First-principles data

Compound  Space group  Case  expt.  Functional  Result
Tl3TeO3F3  R3  -  -  HSE06  E_f -1.4 eV/atom
ordered PbTe0.5S0.5  Pmn21  (101) facet  -  r²SCAN  surface formation energy 0.2 J m⁻²
PdCoNb  Cmcm  -  -  r²SCAN  D(EF) 0.56 per eV per atom
VIn2MgO6  P1  at T = 600 K  -  r2SCAN+U  grain-interior phonon thermal conductivity parallel to a at 100 nm grain size 2.9 W/m·K; b-axis lattice thermal conductivity of a single 100 nm grain 2.8 W/m·K; intragranular κ_lat along the c axis (grain size 100 nm) 2.8 W/m·K
BiLa2As  P63/mmc  -  -  r2SCAN+rVV10  distance between the nearest lanthanum and arsenic atoms 3.11 Å; distance between the nearest lanthanum and bismuth atoms 3.33 Å
alpha-SnO  P4/nmm  -  a = 3.802, c = 4.836 Å (tetragonal)  HSE06+D3  length of lattice vector a 3.757 Å; unit cell dimension c 4.658 Å
Eu2SiO3Cl2  I4/m  -  -  r²SCAN  E_f -3.1 eV/atom
FeTlBr4  Pnna  -  -  r2SCAN+U+rVV10  electron effective mass 17.00 mₑ